Calculated properties

We ran GFN1-xTB (tight binding) on B3N2As (space group I-4m2) and found that its unit cell volume (12 atoms) is 98.99 Å³. We ran r2SCAN+rVV10 on Na₂SrThSe₄ (space group P2/m) and found that its unit cell volume is 222.5 Å³ and its number of atoms in the cell is 8. We ran r²SCAN on Ca3AsClBr2 (space group P4/mmm) and found that its unit cell volume (Z = 1) is 201.7 Å³. We ran r²SCAN on W₁₇FeSi₃₆ (space group P4/mmm) and found that its unit cell volume (54 atoms) is 721.4 Å³ and its volume per atom is 13.36 Å³. When double perovskite cesium silver indium bromide (space group Fm-3m) is calculated with GGA-PBE, the unit cell volume is 1423 Å³ and the number of atoms in the cell is 40. We ran r2SCAN0 on LiAg₂TaSe₄ (space group I-4) and found that its unit cell volume (Z = 2) is 416.0 Å³ and its volume per atom is 26.00 Å³. When YAl2BN4 (space group Pm) is calculated with GGA-PBEsol, the unit cell volume (8 atoms) is 95.89 Å³. When CsLi2As (space group Pmmn) is calculated with r2SCAN+rVV10, the unit cell volume is 211.0 Å³ and the number of atoms in the cell is 8. When B2 TiRu (space group Pm-3m) is calculated with GGA-PBEsol, the unit cell volume (Z = 1) is 28.27 Å³ and the volume per atom is 14.13 Å³. When Cu2CdGeS4 (space group C2) is calculated with HSE06, the unit cell volume is 323.0 Å³ and the number of formula units Z is 2. When Mn2Fe3Ni2 (space group C2/m) is calculated with PET-OMat-S (machine-learned potential) (remark: not the ground state), the unit cell volume (14 atoms) is 156.4 Å³. When Heusler MgPd₂Sb is calculated with MS2, the unit cell volume is 267.8 Å³ and the number of atoms in the cell is 16. We ran GGA-PBE on InAlO₃ (space group R-3c) and found that its unit cell volume (hexagonal axes) is 309.8 Å³, its number of atoms in the cell is 30 and its volume per atom is 10.33 Å³. When Hf2OsIn3 (space group P63/mmc) is calculated with r2SCAN+SOC, the unit cell volume (12 atoms) is 238.0 Å³. We ran r²SCAN on beryllium silicon nitride (BeSiN₂) (space group P-6m2) and found that its unit cell volume (Z = 1) is 38.04 Å³. We ran r2SCAN+rVV10 on RaAc₂Te₃S₃ (space group C2/m) and found that its unit cell volume is 1092 Å³ and its number of formula units Z is 4. When Ta₂Sb (space group P4/nmm) is calculated with r2SCAN+D4, the unit cell volume is 127.0 Å³ and the number of formula units Z is 2. We ran GGA-PBEsol on BaScCu₂Ge₂ (space group P-3m1) and found that its unit cell volume (Z = 1) is 120.6 Å³ and its volume per atom is 20.10 Å³. We ran r²SCAN on BaPt₂Cd (space group R-3m) and found that its unit cell volume (hexagonal axes) is 311.4 Å³, its number of atoms in the cell is 12 and its volume per atom is 25.95 Å³. When VRuIrSi3 (space group Pmm2) is calculated with r2SCAN+rVV10, the unit cell volume (6 atoms) is 91.05 Å³ and the volume per atom is 15.18 Å³. When LiMgPtAs (space group F-43m) is calculated with GGA-PBEsol, the unit cell volume is 242.0 Å³ and the number of atoms in the cell is 16. When Ti₂AuAg₃ (space group P4mm) is calculated with GGA-PBEsol, the unit cell volume is 98.59 Å³ and the number of formula units Z is 1. We ran HSE06 on TaNb₅ (space group Cmmm) and found that its unit cell volume is 214.8 Å³ and its number of formula units Z is 2. When In₄PAs₂Sb (space group P-4m2) is calculated with r2SCAN+D3(BJ), the unit cell volume (8 atoms) is 231.2 Å³.